[r²SCAN shifted to the HSE06 gap] LaC2IO6 (space group C2/c): threshold energy for direct absorption of 1 per micrometer = 4.42 eV, computed excess of the optical onset over the energy gap = 0.07 eV, threshold energy for direct absorption of 10 per micrometer = 5.21 eV, direct absorption coefficient at 589 nm = 0.00 per μm, ideal solar cell efficiency for a 0.5 μm thick absorber with direct absorption only = 0.0 %
[DFT (r2SCAN)] Fe3Rh4 (space group I4/mmm): Im ε_inter at ħω = 3 eV = 20, Im ε_inter at ħω = 5 eV = 6.7
[r²SCAN+rVV10] Cs2AgCuBr4Cl2 (space group I4/mmm): volume = 29.2 Å³ per atom
[DFT (r2SCAN)] Na3Sc3TeS8 (space group R-3m): average Bader volume of Na = 9.3 Å³, average Bader volume of Sc = 10.2 Å³, average Bader volume of Te = 18.7 Å³, average Bader volume of S = 31.1 Å³
[DFT (r2SCAN)] Mg2Au8Ga (space group Immm): Im ε_inter at ħω = 3 eV = 7.3, Im ε_inter at ħω = 5 eV = 4.2
[r²SCAN+rVV10 shifted to the HSE06 gap] HgN3 (space group P21/c): 589 nm refractive index along an indicatrix axis inclined at 7° to a = 2.07, refractive index n for 589 nm light polarised almost normal to the a–b plane = 2.53, refractive index nb at 589 nm = 2.94
[DFT (r2SCAN)] CuAu-ordered CuAlS2: specific isochoric heat capacity cv at T = 298 K = 0.558 kJ/(kg K)
[r²SCAN+U] Ge0.375Ni0.625O (space group Fm-3m), disordered solid solution (remark: The cell didn't keep the structure that is given, since its atoms moved up to 1.1 Å from their sites and it was strained by 5%, so its values are those of a distorted form): alloy formation energy relative to the end members = -64.2 meV/atom, interaction parameter of mixing Ω_mix = -0.548 eV per shared site, crystallographic density Dx = 5.84 g/cc, excess volume relative to Vegard's law = 8.1 %
[DFT (r2SCAN)] HfZr2Pt4Sb4 (space group I-42m), evaluated at temperature T = 300 K: lattice thermal conductivity = 8.1 W/m-K, lattice thermal conductivity κ_pure of isotopically pure material = 8.2 W/m-K, lattice thermal conductivity of a polycrystal with 100 nm grains = 4.1 W/m-K, lattice heat diffusivity = 4.7 mm²/s, isochoric volumetric heat capacity = 1.72 MJ/(m³ K), heat-capacity-weighted phonon–phonon linewidth in per cent of frequency = 0.48
[DFT (r2SCAN)] NaCeRhH6 (space group F-43m): electric field gradient Vzz at Na = 0.00 ×10²¹ V/m², electric field gradient Vzz at H = 0.65 ×10²¹ V/m², (Vxx − Vyy)/Vzz at the H site = 0.46, unsigned quadrupole coupling constant (QCC) of H = 0.045 MHz, maximum hydrogen nuclear quadrupole resonance (NQR) frequency = 0.039 MHz
[r²SCAN+U+rVV10 shifted to the HSE06 gap] Fr2Mn3Cl8 (space group C2/m): refractive index at 589 nm at 17° to the c axis = 1.72, refractive index nb at 589 nm = 1.72, 589 nm refractive index along an indicatrix axis inclined at 34° to a = 1.73
[r²SCAN+rVV10] TlAuCl3 (space group C2/m): hole mass along an axis tilted 21° from [10−1] = 0.57 mₑ, hole mass along the b-axis = 2.2 mₑ, hole mass along an axis tilted 7° from [101] = 3.2 mₑ